Computed values

[HSE06] (101)-oriented tetragonal TaW₄Mo₅ surface (P4/mmm), 12.4-Å-thick slab (remark: doubtful): DOS within ~0.2 eV of EF = 0.502 states/eV per atom
[r2SCAN] cubic PtZn₄ (Im3̄m): atomic volume = 19 Å³/atom
[HSE06] monoclinic Ag₂ZnIn₂S₅ (C2): formation enthalpy = -0.6 eV per atom
[r2SCAN] tetragonal LaCoAuGe₂ (I4̄m2): G = 59.0 GPa, Young's modulus = 149 GPa, Poisson ratio = 0.26, mass density = 9.30 g/cc, bulk modulus B = 103 GPa, universal anisotropy index (5G_V/GR + KV/KR − 6) = 0.20
[HSE06] RbTlMgCl4 (P21/m): computed Eg (direct) = 4.85 eV, computed band gap with SOC = 4.55 eV, computed min. direct gap (incl. SOC) = 4.55 eV
[r2SCAN + spin-orbit coupling] Ag4SiO4 (P42/n), holes (remark: The undoped crystal's own electrons and holes change the coefficient by 10 μV/K or more up to 10¹⁸ per cm³ at 900 K, and the second set's often at heavier doping and lower temperature too. Those values hang on the gap, and on giving electrons and holes the same relaxation time. r2SCAN usually makes a gap too narrow. HSE06 gives these bands a gap of 1.84 eV): thermopower at room temperature for a doping level of 1e+18 cm⁻³ = 589 uV/K, thermopower at room temperature for a doping level of 1e+19 cm⁻³ = 391 uV/K, thermopower at room temperature for a doping level of 1e+20 cm⁻³ = 201 uV/K, thermopower at room temperature for a doping level of 1e+21 cm⁻³ = 64 uV/K
[HSE12s] orthorhombic Ti₄TaV₃Mn₂ (Amm2): atomic volume = 15 Å³/atom
[r2SCAN+rVV10] orthorhombic BaPu₂Se₄ (Cmcm): abs(m_spin) on Pu (SOC) = 4.60 μ_B, total ms (with SOC) = 4.85 μB per formula unit
[r2SCAN] tetragonal Pd₂TiIn (P4/mmm): average interband ε₂ between 800 and 2500 nm = 27
[HSE06] CaCuCoF7 (C2/c): computed band gap Eg = 3.0 eV
[HSE06 + spin-orbit coupling] junction between Ga₀.₃₇₅Al₀.₆₂₅N and Ga₀.₀₆₂₅Al₀.₉₃₇₅N, pseudomorphic on GaN(0001) (remark: this method failed a lab check: barrier for holes): valence band discontinuity ΔEv (positive if higher in Ga0.375Al0.625N) = 0.127 eV
[r2SCAN+DMFT at 600 K with a fixed double counting, paramagnetic] cubic Fe₃In₃Sn₄ (Im3̄m): paramagnetic DMFT band gap = 0.0 eV
[r2SCAN] rhombohedral CoPt₃ (R3̄m): imaginary dielectric function ε2 (interband only) at 0.5 eV = 106, imaginary dielectric function ε2 (interband only) at 0.75 eV = 62, imaginary dielectric function ε2 (interband only) at 1 eV = 49, imaginary dielectric function ε2 (interband only) at 1.25 eV = 36, imaginary dielectric function ε2 (interband only) at 1.5 eV = 34, imaginary dielectric function ε2 (interband only) at 2 eV = 20
[rVV10] orthorhombic WSSe (Pmma), nanosheet, 2 layers thick: cleavage energy = 0.5 J/m²
[r2SCAN] amorphous Fe₆₉Zr₁₃Ni₁₁B₇ alloy (remark: a learned potential made the glass; this method failed its lab check): vibrational thermal conductivity at room temperature = 0.81 W/mK
[r2SCAN] tetragonal LaRh₂Zn₂B (P4/mmm): ρλ figure of merit along the worst transport axis = 30.5 ×10⁻¹⁶ Ω m²
[HSE06 + spin-orbit coupling] hexagonal LaPdAs (P6₃/mmc): S_undoped(600 K) = -2 uV/K
[r2SCAN+rVV10] PdPS (Pbcn), (100) surface: VBM depth below vacuum = 5.9 eV
[r2SCAN+rVV10 with HSE06 band edges] orthorhombic rubidium cadmium trichloride (RbCdCl₃) (Pnma), Mn(Cd) defect, growth conditions giving the lowest defect formation energy: formation energy (charge +2, Fermi level at VBM) = -1.98 eV, formation energy (charge +1, Fermi level at VBM) = -1.51 eV, formation energy (charge -1, Fermi level at VBM) = 5.43 eV
[SevenNet-l3i5 (machine-learned potential)] orthorhombic LaIn₂ (Cmmm): bulk modulus B = 40 GPa
[r2SCAN+U] triclinic Sr₂CoTeO₆ (P1̄): Vzz at the Sr nucleus = 2.79 ×10²¹ V/m², η of the EFG at Sr = 0.94, Sr quadrupolar coupling magnitude = 20.6 MHz, frequency of the uppermost Sr NQR line = 3.17 MHz, Vzz at the Co nucleus = 8.79 ×10²¹ V/m², η of the EFG at Co = 0.01
[r2SCAN] tetragonal Y₃NbPt₁₂ (P4/mmm): Vzz at the Nb nucleus = -2.16 ×10²¹ V/m², η of the EFG at Nb = 0.00, Nb quadrupolar coupling magnitude = 16.8 MHz, frequency of the uppermost Nb NQR line = 2.79 MHz
[r2SCAN+U shifted to the HSE06 gap] triclinic K₂UO₂(C₂O₄)(SO₄)·3H₂O (P1̄): long-wavelength index of refraction = 1.58, ε∞ = 2.51, real refractive index (589 nm) = 1.60, birefringence Δn at long wavelengths = 0.032, birefringence Δn at 589 nm = 0.041, Abbe no. = 37
[r2SCAN] rhombohedral Ba₄N₂HI (R3̄m) (remark: without LO-TO splitting): ω_max(Γ) = 714 1/cm